Calculated properties

compound & symmetry & system & functional & surface DD-RSH-CAM ionization potential [eV] & depth of the DD-RSH-CAM conduction band minimum below the vacuum level [eV] \\
\hline
Cs2SnF4 & Pnma & (010) surface & DD-RSH-CAM, as a correction to r2SCAN & 5.94 & 1.21 \\
ThHOCl (0001) & R3̄m & - & DD-RSH-CAM, as a correction to r2SCAN+rVV10 & 9.06 & 2.66 \\